{"compound": "Ga₆Ba₄O₁₂S", "space_group": "I-43m, no. 217", "system": "in the unit cell of Sr₄Ga₆O₁₂S", "method": "DFT-PBEsol", "median of the energy distribution of optical transitions [eV]": 8.745}
{"compound": "AlKFr₂Cl₆", "space_group": "Fm-3m, no. 225", "method": "DFT-r2SCAN", "median of the energy distribution of optical transitions [eV]": 11.07}
{"compound": "BTe", "space_group": "Fmm2, no. 42", "method": "rev-vdW-DF2", "median of the energy distribution of optical transitions [eV]": 4.583}
{"compound": "SnBa₂O₂Se₂", "space_group": "P2₁/m, no. 11", "method": "DFT-r2SCAN", "median of the energy distribution of optical transitions [eV]": 6.209}
{"compound": "SnMg₂GeO₆", "space_group": "C2/m, no. 12", "system": "superlattice with a 1 + 1 repeat", "method": "evGW0@r2SCAN", "median of the energy distribution of optical transitions [eV]": 12.55}
{"compound": "AlSCl", "space_group": "R3m, no. 160", "system": "uniaxial [11-20] strain of +1.6%", "method": "r2SCAN+D3(BJ)", "median of the energy distribution of optical transitions [eV]": 8.514, "energy difference ΔE with respect to the unstrained lattice [meV per atom]": 1.432, "σ_uniaxial (tensile > 0) [GPa]": 1.317}
{"compound": "skippenite (Bi₂Se₂Te)", "space_group": "R-3m, no. 166", "system": "+3.6% axial strain along [0001] at fixed cross-section", "method": "rev-vdW-DF2", "median of the energy distribution of optical transitions [eV]": 2.084, "energy difference ΔE with respect to the unstrained lattice [meV per atom]": 4.060, "σ_uniaxial (tensile > 0) [GPa]": 1.055}